According to HSE, a sheet of Fe2Ga2S5 [P63/mmc] (1 layer) (remark: not the ground state) has a maximum local spin moment of 3.634 μB.
At the PBEsol+SOC level, PbCoF4 [C2/m] shows a maximum local spin moment of 2.663 μB and a maximum absolute local orbital moment of 0.248 μB.
At the GGA-PBEsol level, Mg2MnWO6 [P21/c] shows a maximum local spin moment of 4.212 μB.
At the GGA-PBEsol level, orthorhombic BaCr$_2$O$_4$ [Imma] (remark: not the ground state) shows a maximum local spin moment of 2.374 μB.
According to HSE12s, orthorhombic Hf$_4$Fe$_4$Cu$_2$Rh$_2$AlIn$_3$ [Fmm2] (+1% equibiaxial strain in (001)) (remark: doubtful) has a maximum local spin moment of 2.917 μB.
According to DD-r2SCANH, Cs2MnCdBr6 [P-3m1] (1 + 1 superlattice) has a maximum local spin moment of 4.713 μB.
According to HSE, monoclinic chromium ditelluride [C2/m] (++− spin pattern) has a maximum local spin moment of 3.133 μB.
According to GGA-PBEsol, trigonal HfZrVS$_6$ [P3m1] has a maximum local spin moment of 1.404 μB.
At the HSE level, Gd substituting for Y (14-fold site) in Y3CTe [Cmcm] (1 in 18) shows a maximum local spin moment of 7.023 μB.
According to optB88-vdW+U, tetragonal Fr$_2$MnI$_2$Cl$_4$ [I4/mmm] (+0.5% equibiaxial strain in (001)) has a maximum local spin moment of 3.809 μB.
According to r²SCAN, the point defect Zr$_\text{Ca}$ (site 2 of 2) in two-layer pseudowollastonite (monocalcium silicate) (sublattice concentration 1/6) (remark: doubtful: two programs disagree under PBEsol) has a maximum local spin moment of 1.042 μB.
According to SCAN, LiMgFeO3 [Imm2] (+1.5% uniaxial strain along [001]) has a maximum local spin moment of 4.052 μB.